| compound | case | functional | remark | result |
|---|---|---|---|---|
| amorphous SrTiO3 | Sr vacancy, mean over sites | HSE06 | this method missed its lab check; a learned potential made the glass; only 2 of 6 sites gave a value | vertical level above valence band (charge -2 to -1) 0.19 eV; vertical level below conduction band (charge -2 to -1) 4.61 eV |
| a-Ga₂O₃ | Gd_Ga, mean value for the sites sampled | HSE06 | this method missed its lab check; a learned potential made the glass | vertical level above valence band (charge +1 to 0) 2.57 eV; vertical level below conduction band (charge +1 to 0) 1.15 eV |
| a-ZrSiO₄ | N_O, mean value for the sites sampled | HSE06 | this method missed its lab check; a learned potential made the glass; only 1 of 6 sites gave a value | vertical level above valence band (charge +1 to 0) 3.36 eV; vertical level below conduction band (charge +1 to 0) 1.98 eV |
| amorphous Al2O3 | interstitial Zn, mean over sites | HSE06 | this method missed its lab check; a learned potential made the glass | vertical level above valence band (charge +1 to +2) 1.58 eV; vertical level below conduction band (charge +1 to +2) 3.89 eV; vertical level above valence band (charge +1 to 0) 4.87 eV; vertical level below conduction band (charge +1 to 0) 0.59 eV; vertical level above valence band (charge 0 to +1) 1.57 eV; vertical level below conduction band (charge 0 to +1) 3.89 eV |